First-principles data

Calculations on F1 O3 Tc1 (P21/c) with r²SCAN+rVV10 yield a distance to the convex hull of 0.0 meV atom⁻¹, a cohesion energy of 4.83 eV per atom and a ρ of 4.21 g/cm^3.
With r²SCAN, we obtain for Nb5CrRu4 (P4/mmm) a minimum Nb–Cr interatomic distance of 2.65 Å and a minimum Nb–Ru interatomic distance of 2.65 Å.